1. Mg$_2$AlB$_6$ (No. 191): PBEsol logarithmic mean energy of the phonons that couple 63.0 meV, London penetration depth without defects 36 nm, coherence length without defects 719 nm, spread of the superconducting gap over the Fermi surface 409 %, product of λ and the phonons' mean square energy 2147 meV²
2. Ba2Cu2Se (R-3m): PBEsol logarithmic mean energy of the phonons that couple 10.0 meV, product of λ and the phonons' mean square energy 37 meV²
3. YPd2In (Fm-3m): PBEsol logarithmic mean energy of the phonons that couple 7.0 meV, London penetration depth without defects 43 nm, coherence length without defects 575 nm, spread of the superconducting gap over the Fermi surface 56 %, product of λ and the phonons' mean square energy 54 meV²
4. Mo$_2$PH (No. 194): PBEsol logarithmic mean energy of the phonons that couple 30.0 meV, product of λ and the phonons' mean square energy 445 meV², thermodynamic critical field at 0 K 0 mT
5. Sc$_2$Tc$_3$Ru (No. 194): PBEsol logarithmic mean energy of the phonons that couple 17.3 meV, London penetration depth without defects 62 nm, coherence length without defects 22 nm, spread of the superconducting gap over the Fermi surface 42 %, product of λ and the phonons' mean square energy 351 meV²
6. LiNb$_2$B$_2$ (No. 127): PBEsol logarithmic mean energy of the phonons that couple 28.2 meV, London penetration depth without defects 69 nm, coherence length without defects 103 nm, spread of the superconducting gap over the Fermi surface 51 %, product of λ and the phonons' mean square energy 817 meV²
7. LuSi (No. 63): PBEsol logarithmic mean energy of the phonons that couple 19.2 meV, product of λ and the phonons' mean square energy 172 meV²
8. rock-salt SnSb (No. 225): PBEsol logarithmic mean energy of the phonons that couple 10.2 meV, London penetration depth without defects 28 nm, coherence length without defects 739 nm, spread of the superconducting gap over the Fermi surface 35 %, product of λ and the phonons' mean square energy 79 meV²
9. Nb5W (Cmmm): PBEsol logarithmic mean energy of the phonons that couple 14.4 meV, London penetration depth without defects 35 nm, coherence length without defects 50 nm, spread of the superconducting gap over the Fermi surface 34 %, product of λ and the phonons' mean square energy 292 meV²